DFT results

According to DFT (LDA), Ca2H2BrI [P4mm] has a computed Eg (direct) of 3.156 eV.
According to DFT (r2SCAN), the Ni_Ta + Ta_Ni antisite pair in TaNiAs [Pnma] (charge: 0) has a close anti-site pair energy of 2.47 eV.